Computed values

Q: What does DFT (r2SCAN) give for BaLaGa (P4/nmm)?
A: The shear modulus is 13.3 GPa, the Young's modulus is 34.0 GPa, the Poisson ratio is 0.27, the density is 5.21 g/cm³, the hydrostatic bulk modulus is 24.2 GPa and the universal anisotropy index is 0.53.

Task: estimate the DFT (r2SCAN) result for Sc5Zr5Ge6 (Amm2).
Answer: elastic constant (C11) 204 GPa, elastic constant (C12) 38.8 GPa, elastic constant (C13) 39.4 GPa, elastic constant (C22) 241 GPa, elastic constant (C23) 80.5 GPa and elastic constant (C33) 248 GPa

Task: estimate the HSE06+BSE result for ZnCs2CdF6 (P4/mmm) (under 3 GPa pressure).
Answer: binding energy of the lowest direct exciton 1.139 eV and refractive index at 589 nm with excitons 1.652

Q: What does hybrid DFT (HSE06) give for BaYCuSeS2 (Cmcm)?
A: The electronic permittivity is 5.71, the refractive index is 2.39, the birefringence is 0.151, the reflectance below the gap is 0.168 and the electronic polarisability is 21.5 Å³ per formula unit.

Q: What does DFT (r2SCAN) give for NpRuSbH2 (Cmcm)?
A: The sizes of spin moments (with spin-orbit coupling, Np) is 3.23 μB and the net spin moment (with spin-orbit coupling) is 4.07 μB per formula unit.

Task: estimate the derived from HSE06, and from the study of self-trapping (r2SCAN, with the carrier's self-interaction removed), with any spin-orbit correction result for Ti3Sb4O12 (Ccc2).
Answer: calculated band gap, with any spin-orbit shift, less the depth of the self-trapped electron's level 1.95 eV

Task: estimate the PET-OMat-S (machine-learned potential) result for Fe3Pt2 (I4/mmm).
Answer: volume 13.7 Å³/atom

Task: estimate the HSE06 with spin–orbit coupling result for BaTl2 (P63/mmc).
Answer: undoped Seebeck coefficient (300 K) -12 μV/K, undoped Seebeck coefficient (600 K) -28 μV/K and undoped Seebeck coefficient (900 K) -37 μV/K

Task: estimate the DFT (r2SCAN) result for Ca2NiIr4P3 (P-4m2).
Answer: mean Bader basin volume (Ca) 12.0 Å³, mean Bader basin volume (Ni) 11.7 Å³, mean Bader basin volume (Ir) 19.9 Å³ and mean Bader basin volume (P) 14.8 Å³

Task: estimate the DFT (r2SCAN) result for SrCaCuSi3 (Fmmm).
Answer: calculated band gap 0.00 eV

Q: What does DFT (r2SCAN) give for BeCu2SnTe4 (I-4) (remark: doubtful: the gap is so narrow that the bands may be inverted)?
A: The mean electron mass is 0.19 m_e.

Q: What does DFT (r2SCAN) give for Sr3Cu4Ag2 (C2/m)?
A: The states at the Fermi level is 0.36 per eV per atom.

Q: What does DFT (r2SCAN) give for LaMg8Pd4 (I4/mmm)?
A: The volume is 19.4 Å³/atom.

Q: What does OFR2 give for VRh7 (Fm-3m)?
A: The volume is 13.4 Å³/atom.

Task: estimate the GAM result for C6Br4O6Ru2 (C2/m) (shear strain of +2.4% between the [100] and [010] directions) (remark: doubtful).
Answer: hole mass (harmonic mean over directions) 5.831 m_e

Task: estimate the r2SCAN+U result for LaCrO3 (Pnma) (at 600 K).
Answer: frequency below which heat is carried (50%) 60 cm-1 and frequency below which heat is carried (90%) 298 cm-1